First-principles data

With the study of adsorption in HSE06+D4 (starting from r2SCAN's structures), we obtain for orthorhombic Cu3Ge (001) an energy of adsorption of hydrogen from D4-corrected HSE06 of -0.28 eV, an energy of adsorption of sulfur from D4-corrected HSE06 of -0.95 eV and a HSE06-D4 adsorption energy of H relative to that of S of 0.67 eV.